Tl2SrO2 (R-3m) / r2SCAN+rVV10 / volume of the conventional unit cell (hexagonal axes): 307.5 Å³ / number of formula units Z: 3 / volume per atom: 20.50 Å³
L12 Fe3Ga / hybrid DFT (HSE06) / volume of the conventional unit cell (4 atoms): 50.82 Å³
Y3P2Bi (P-3m1) / DFT (PBEsol) / volume of the conventional unit cell: 293.1 Å³ / number of formula units Z: 2 / volume per atom: 24.42 Å³
Ir2CuAl6 (P-3m1) / DFT (PBEsol) / volume of the conventional unit cell: 147.8 Å³ / number of formula units Z: 1 / volume per atom: 16.42 Å³
CsLuO2 (I-42d) / DFT (r2SCAN) / volume of the conventional unit cell: 361.4 Å³ / number of formula units Z: 4
Hf3ZrRh2 (P4/mmm) / PET-MAD-S 1.6 (machine-learned potential) / volume of the conventional unit cell: 114.4 Å³ / number of formula units Z: 1 / volume per atom: 19.07 Å³
CsMgNiCl6 (C2) / r2SCAN+U+rVV10 / volume of the conventional unit cell (18 atoms): 520.2 Å³
FePTe3 (C2/m) / vdW-DF-C09 / volume of the conventional unit cell (20 atoms): 486.0 Å³
niobium diboride (P63/mmc) / DFT (PBEsol) / volume of the conventional unit cell: 116.6 Å³ / number of formula units Z: 4
SbFeO2S (Pmm2) / rev-vdW-DF2 / volume of the conventional unit cell (5 atoms): 75.20 Å³
Ni2AuAgSb4 (P2/m) / WC / volume of the conventional unit cell: 161.1 Å³ / number of formula units Z: 1
B2 nickel monoaluminide (Pm-3m) / SCAN / volume of the conventional unit cell: 23.19 Å³ / number of atoms in the cell: 2